First-principles data

compound & space group & theory & result \\
\hline
CdHfN2 & I41/amd & mBEEF & volume of the unit cell 202.3 Å³; number of formula units Z 4; volume per atom 12.64 Å³ \\
MgZn4Te5 & P3m1 & r2SCAN+rVV10 & conventional cell volume 582.6 Å³; number of formula units Z 2 \\
layered lithium cobalt oxide & - & DFT-PBE & unit-cell volume (hexagonal axes) 98.38 Å³; number of formula units Z 3; volume per atom 8.198 Å³ \\
Mg$_{2}$Zn$_{2}$Te$_{3}$Se & P-4m2 & DFT-r2SCAN & cell volume V 233.8 Å³; number of formula units Z 1; volume per atom 29.23 Å³ \\
Ni$_{6}$Al$_{2}$B & Fm-3m & r2SCAN+rVV10 & cell volume V 379.8 Å³; number of formula units Z 4 \\
Ir$_{4}$Cu$_{3}$ & R3 & DFT-HSE06 & volume of the unit cell (hexagonal axes) 277.5 Å³; number of formula units Z 3 \\
Sr3CaN2H2 & R-3m & DFT-HSE06 & unit-cell volume (hexagonal axes) 904.7 Å³; number of formula units Z 6; volume per atom 18.85 Å³ \\
Ta$_{3}$Nb$_{4}$Ir$_{6}$ & R-3m & PET-OMat-S (machine-learned potential) & unit cell volume (hexagonal axes, Z = 3) 651.1 Å³ \\
Al$_{5}$Sb$_{3}$As$_{2}$ & C2 & DFT (LDA) & unit cell volume 515.8 Å³; number of formula units Z 2; volume per atom 25.79 Å³ \\
Ca$_{4}$Bi$_{2}$O$_{9}$ & P-3c1 & DFT-r2SCAN & cell volume (30 atoms) 433.5 Å³ \\
Al4N3As & R3m & DFT-PBEsol & unit cell volume (hexagonal axes, 24 atoms) 311.9 Å³; volume per atom 12.99 Å³ \\
AcLaTl2Te4 & P2/m & DFT-HSE06 & volume of the unit cell (8 atoms) 315.9 Å³ \\
Pd$_{8}$TeS & P-4 & DFT-PBEsol & volume of the conventional unit cell 155.4 Å³; number of formula units Z 1 \\
Hf$_{4}$BN$_{3}$ & Pm-3m & DFT-r2SCAN & unit cell volume (Z = 1) 96.80 Å³ \\
IrZnGa & P-62m & DFT-r2SCAN & cell volume (Z = 3) 131.0 Å³ \\
BaCaSnSb$_{2}$ & C2 & DFT-PBEsol & cell volume (Z = 2) 318.9 Å³; volume per atom 31.89 Å³ \\